compound; space group; system; theory; result
Cu2 Sb2 Sr1; P4/nmm; -; DFT-r2SCAN; "electric field gradient V_zz at Sr 1.86 ×10²¹ V/m²; (V_xx − V_yy)/V_zz at the Sr site 0.00; Sr quadrupolar coupling constant C_Q (absolute value) 13.7 MHz; frequency of the uppermost Sr NQR line 2.29 MHz"
Au1 C1 La2 Mn1; P4/mmm; -; DFT-r2SCAN; "La-5d N(E_F) per eV per La atom 0.87; La-4f N(E_F) per eV per La atom 0.079; Mn-3d N(E_F) per eV per Mn atom 0.43; Au-5d N(E_F) per eV per Au atom 0.11; C-2p N(E_F) per eV per C atom 0.077"
C2 Li1 O6 Sc1; R-3; -; DFT-HSE06; "calculated direct gap E_g^dir 6.18 eV; calculated electronic band gap E_g with SOC included 6.00 eV"
Au₂O₃; No. 43; Nd-on-Au substitution, Δμ from equilibrium with the host's decomposition products; r2SCAN with HSE06 band edges; defect formation energy with E_F halfway between the VBM and CBM 1.44 eV
Ga1 Pt1 Sc1 Zr1; Amm2; -; DFT-r2SCAN; V/N 19.0 Å³/atom
Ba1 Nb1 O6 Sb1; P-31c; substitutional titanium on the niobium site (Ti(Nb)); r2SCAN with HSE06 band edges; "number of unpaired electrons per defect of charge +1 0.00; number of unpaired electrons per defect of charge 0 1; number of unpaired electrons per defect of charge -1 0.00"
C4H14N2O10Te2V2; P-1; -; r2SCAN+U+rVV10; "energy above hull (E_hull) 170 meV/atom; mass density 3.07 g/cm^3; ΔE_f with SOC -0.907 eV per atom"
MgSnTeO6; P-31c; at 600 K; DFT-r2SCAN; "median MFP of heat-carrying phonons 16 nm; median phonon group velocity (heat-carrying modes) 3.3 km/s; median τ of heat-carrying phonons 4.1 ps"